According to r2SCAN+U, KFeCl3 (Pnma) (at 300 K) has a median v_g of heat-carrying phonons along the direction of lowest κ of 1.7 km s⁻¹ and a median relaxation time τ of the heat carriers in the most thermally resistive direction of 5.5 ps.
At the DFT (r2SCAN) level, BaGeO6Te (P-31c) (at 600 kelvin) shows a median speed of heat-carrying phonons along the highest-κ direction of 2.1 km s⁻¹ and a κ-weighted median phonon lifetime for transport along the most conductive direction of 4.5 ps.
According to r2SCAN+rVV10, SSeZr (P2_1/m) (at 300 kelvin) has a median speed of heat-carrying phonons along the highest-κ direction of 2.5 km s⁻¹ and a κ-weighted median phonon lifetime for transport along the most conductive direction of 17 ps.
At the DFT (r2SCAN) level, LaMg2P3Zn (P6_3/mmc) (at 600 kelvin) shows a median v_g of heat-carrying phonons along the direction of lowest κ of 2.5 km s⁻¹ and a median relaxation time τ of the heat carriers in the most thermally resistive direction of 37 ps.
At the DFT (r2SCAN) level, M'-lutetium orthotantalate (at 300 kelvin) shows a median v_g of heat-carrying phonons along the direction of lowest κ of 1.5 km s⁻¹ and a median relaxation time τ of the heat carriers in the most thermally resistive direction of 4.9 ps.
At the DFT (r2SCAN) level, Sr2InGaO5 (Cmc21) (at 300 K) shows a median v_g of heat-carrying phonons along the direction of lowest κ of 1.8 km s⁻¹ and a median relaxation time τ of the heat carriers in the most thermally resistive direction of 9.1 ps.
According to r2SCAN+rVV10, AuAlSe2 (Ibam) (at 300 K) has a median v_g of heat-carrying phonons along the direction of lowest κ of 0.89 km s⁻¹ and a median relaxation time τ of the heat carriers in the most thermally resistive direction of 41 ps.
At the DFT (r2SCAN) level, iridium(IV) fluoride (Fdd2) (at 300 kelvin) shows a median speed of heat-carrying phonons along the highest-κ direction of 1.8 km s⁻¹ and a κ-weighted median phonon lifetime for transport along the most conductive direction of 16 ps.